DFT results

DFT-r2SCAN run on trigonal BaZn₃(BO₃)₂F₂ (P-3) finished: maximum phonon frequency = 1355 cm^-1, highest longitudinal-optic mode frequency at the Brillouin zone centre = 1355 cm^-1, average phonon wavenumber = 427 cm^-1, equivalent Debye temperature for the first phonon frequency moment = 818 K, largest gap in the phonon spectrum = 298 cm^-1, ZPVE = 79.3 meV atom⁻¹
DFT-HSE06 run on cubic V₂SiO₄ (Fd-3m) finished: atomic volume = 9.9 Å^3/atom
r2SCAN+rVV10 run on Rh(001) on ZrO2(−111) (baddeleyite structure) (remark: this method failed a lab check: a work of adhesion's change between two substrates) finished: work of separation (WoS) = 1.65 J m-2, Wad (capped at 2γ_metal) = 1.65 J m-2, wetting angle = 118 degrees
r2SCAN+U run on (NH4)2NaCrF6 (Fm-3m) finished: incompressibility = 45 GPa
DFT-HSE06 run on tetragonal zinc vanadium oxide Zn₂VO₄ (P4₁22) finished: calculated minimum direct energy gap = 2.80 eV
DFT-r2SCAN run on orthorhombic Sm₃SbO₇ (Cmcm) finished: average QTAIM atomic volume of Sm = 15.3 Å^3, average QTAIM atomic volume of Sb = 9.1 Å^3, average QTAIM atomic volume of O = 14.2 Å^3
DFT-r2SCAN run on orthorhombic Hf₂Fe₂Al intermetallic (Immm) finished: partial DOS of Hf 5d states at EF per eV and Hf atom = 0.54, partial DOS of Fe 3d states at EF per eV and Fe atom = 0.47, partial DOS of Al 3p states at EF per eV and Al atom = 0.31
DFT-HSE06 run on triclinic K₄NiSb₂S₈ (P-1) finished: lowest Γ-point phonon frequency excluding acoustic modes (imaginary reported as negative) = 37.00 cm^-1
DFT-r2SCAN run on triclinic lithium lead manganese oxide Li₃PbMnO₆ (P1) finished: atomic volume = 10.5 Å^3/atom
r2SCAN+rVV10 run on orthorhombic SbTe₂ (Cmce) (remark: metallic, and in good metals electrons carry most of the heat) finished: B/G = 3.42, longitudinal speed of sound = 2.97 km/s, transverse sound velocity = 1.36 km/s, Debye velocity = 1.53 km/s, Debye temperature = 145 K, glass limit of κ_lat = 0.32 W/(m·K)
DFT-r2SCAN run on hexagonal lanthanum palladium aluminum silicide La₃PdAl₃Si₂ (P-62m) finished: atomic volume = 22.3 Å^3/atom
DFT-r2SCAN run on tetragonal sodium indium gallium selenide Na₂InGaSe₄ (I-4) finished: lowest Γ-point phonon frequency excluding acoustic modes (imaginary reported as negative) = 54.49 cm^-1
r2SCAN with HSE06 band edges run on perovskite CaZrS₃ (Pnma), S self-interstitial (Sᵢ), growth conditions giving the lowest defect formation energy finished: formation energy with the Fermi level at midgap = 1.43 eV
DFT-r2SCAN run on trigonal La₃MgCo₈ intermetallic (P3m1) finished: ρλ product along the least favorable axis = 103 ×10⁻¹⁶ Ω m²
r2SCAN+rVV10 run on monoclinic PtIr₂(NH₃)₁₀Cl₁₀ (C2/m) finished: electron effective mass m* = 0.62 mₑ
DFT-r2SCAN run on Y5InSn2 (I4/mcm) finished: partial DOS of Y 4d states at EF per eV and Y atom = 0.65, partial DOS of In 5s states at EF per eV and In atom = 0.002, partial DOS of In 5p states at EF per eV and In atom = 0.16, partial DOS of Sn 5s states at EF per eV and Sn atom = 0.020, partial DOS of Sn 5p states at EF per eV and Sn atom = 0.16
r2SCAN+rVV10 with HSE06 band edges run on Ag2CdSiTeSe3 (Cm), Li on Cd's site, in the growth that favours it most (remark: further charges may be stable) finished: formation energy E_f of the defect with charge -1 for a Fermi level at the top of the valence band = 0.67 eV
r2SCAN+rVV10 run on amorphous Zn50Ge25W20Al5 oxide (remark: a learned potential made the glass; this method failed its lab check; its conductivities tend to be low) finished: kAF (T = 100 K) = 0.366 W/(m·K), kAF (T = 150 K) = 0.465 W/(m·K), kAF (T = 200 K) = 0.528 W/(m·K), kAF (T = 250 K) = 0.570 W/(m·K), kAF (T = 400 K) = 0.641 W/(m·K), kAF (T = 500 K) = 0.665 W/(m·K)
r2SCAN+rVV10 run on orthorhombic AlTa₄Te₆Se₂ (Imm2) finished: valence band edge splitting ΔEv between spin channels = 0.28 eV, width of the fully spin-polarized energy window above the CBM = 0.02 eV
DFT-r2SCAN run on rhombohedral neodymium iron nitride Nd₂Fe₁₇N₃ (R-3m) finished: partial DOS of Nd 5d states at EF per eV and Nd atom = 0.25, partial DOS of Fe 3d states at EF per eV and Fe atom = 0.31, partial DOS of N 2p states at EF per eV and N atom = 0.23
DFT-HSE06 run on rhombohedral lithium magnesium silicide Li₂Mg₃Si₂ (R-3m) finished: calculated band gap = 0.00 eV
r2SCAN+U run on BiMnRuO6 (P42nm) finished: formation enthalpy = -1.39 eV per atom
r2SCAN+rVV10 run on amorphous Si₀.₇₇Mg₀.₂₃O₁.₀₄N₀.₄₉ (remark: a learned potential made the glass; this method failed its lab check; its conductivities tend to be low) finished: thermal conductivity (Allen-Feldman, 300 K) = 1.09 W/(m·K), heat diffusivity at 300 K = 0.524 mm²/s
DFT-r2SCAN run on Ba2MgAu3Ga4 (P-4m2) finished: ħω_p = 4.36 eV, RMS Fermi velocity = 5.49 ×10⁵ m/s, electrical resistivity times electron MFP = 15.2 ×10⁻¹⁶ Ω m², minimum unscreened plasma frequency = 3.69 eV, largest principal plasma frequency = 4.66 eV, product of bulk resistivity and mean free path (ρ0λ) along the optimal axis = 12.5 ×10⁻¹⁶ Ω m²
r2SCAN+rVV10 run on Y2S (P-3m1) finished: CIELAB lightness = 75, redness (a*) = 3, b* value = 7, CIELAB chroma = 8
r2SCAN+U run on Tutton's salt Cs₂Fe(SO₄)₂·6H₂O finished: E above hull = 0.0 meV atom⁻¹, crystal density = 2.82 g/cm³; vs experiment: density = 2.791 g/cm³ (293 K)
DFT-HSE06 run on rhombohedral SrCaTeSe (R3m), La substituting for Sr (La_Sr) finished: transition level ε(0/+1) measured from the VBM = 2.37 eV, transition level ε(0/+1) measured down from the CBM = 0.04 eV
DFT (LDA) run on cubic Zn₄P₆N₁₂S (I-43m) (remark: doubtful: it includes the strain energy of another functional's geometry) finished: formation enthalpy = -0.94 eV per atom
HSE06 + spin-orbit coupling run on monoclinic barium platinum arsenide BaPt₄As₆ (C2/c), valence-band holes finished: maximum S²σ/τ at 300 K for abs(S) ≥ 100 μV/K = 12 ×10¹⁰ W/(m K² s)
DFT-r2SCAN run on rhombohedral ordered Hf₀.₅Ti₀.₅N (R-3m) finished: imaginary part of the interband dielectric function at 3 eV = 2.2, imaginary part of the interband dielectric function at 5 eV = 4.3
DFT-r2SCAN run on Ta3Fe8In (P3m1) finished: In local moment = -0.06 μB
PBEsol+DMFT run on trigonal tantalum niobium tungsten carbide TaNb₆WC₄ (P3m1), -1% biaxial strain parallel to (0001) finished: largest long-lived d-shell local moment in the paramagnetic state = 0.067 μB, instantaneous d-shell moment (maximum over sites) = 1.685 μB, m*/m_band = 1.058